Simulation summary

r2SCAN run on orthorhombic BaO₁₀Sm₂Ti₃ (Cmcm) (remark: 4f levels left out) finished: calculated minimum direct band gap = 2.52 eV